Be₂(BO₃)(OH)·H₂O (P1) was studied in r2SCAN+rVV10, where its M_tot per f.u. equals 0.00 μ_B. Fe₃Rh (Fm3̄m) was studied in PBE, where its magnetic moment per formula unit equals 9.25 μB. Within LDA, FeCo₄Pd (P3m1) (remark: another spin order may be lower) is found to have a magnetic moment per formula unit of 9.20 μB. CuZnV₂O₆ (C2/m) was studied in r2SCAN+U, where its total spin moment per formula unit equals 0.00 μB. CsBaYCl₆ (P6̄) was studied in r2SCANh, where its magnetic moment per formula unit equals 0.00 μB. AgPd₃F₉ (C2/c) was studied in r2SCAN, where its magnetic moment per formula unit equals 0.36 μB. Ba3Ga2N4 (Pnna) was studied in r2SCAN, where its net magnetic moment equals 0.00 μB per formula unit. Within r2SCAN+rVV10, AuTeBr₇ (P1̄) is found to have a magnetic moment per formula unit of 0.00 μB. Fe₂NiB (Pnma) was studied in r2SCAN, where its total magnetic moment equals 4.93 μB per formula unit. Y4Ni2ZnSn (I4/mcm) was studied in r2SCAN, where its net moment per formula unit equals 0.00 μB. Within r2SCAN, BaPtSn (P6̄m2) is found to have a total spin moment of 0.00 μB per formula unit. Ir₃O₆(O₂) (P2/m) was studied in vdW-DF3-opt2, where its magnetic moment equals 0.00 μB per formula unit. LaMn7O12 (C2/m) was studied in r2SCAN, where its total spin moment per formula unit equals 28.0 μB. GdPt₃ (Pm3̄m) was studied in LDA (remark: other calculations of this phase find no net moment), where its magnetic moment equals 7.03 μB per formula unit. Within PBEsol, Fe₃Co₅ (Pmmm) (remark: another spin order may be lower) is found to have a total spin moment of 16.55 μB/formula unit. PbS₂ (P4₂/nmc) was studied in HSE06+D3, where its net moment equals 0.00 μB/formula unit.